First-principles data

According to r2SCAN, the (010) surface of Sr2YbTaO6 in P21/c (ending in O over O and SrO) has a computed E_g(surface) of 0.75 eV.
According to r2SCAN, a (110)-oriented surface of half-Heusler ScPdSb (terminated by ScPdSb over ScPdSb) has a computed E_g(surface) of 0.33 eV.
At the r2SCAN level, a (110)-oriented surface of ZrRhBi in F-43m, No. 216 (terminated by ZrRhBi over ZrRhBi) shows a computed E_g(surface) of 0.30 eV.